Within r2SCAN+rVV10 with HSE06 band edges, tetragonal Si3Ge(112) [diamond structure (110)]/cubic Cu3TaSe4(110) is found to have a valence offset (film less substrate) of 0.829 eV and a conduction offset (film less substrate) of -0.741 eV.
Within r2SCAN+rVV10 with HSE06 band edges, cubic BaS(100)/cubic PbSe(100) is found to have a valence offset (film less substrate) of -1.56 eV and a conduction offset (film less substrate) of 1.19 eV.